When CsGeO6Cl (P312, trigonal) is calculated with HSE06, the volume of the conventional unit cell (9 atoms) is 131.3 Å³.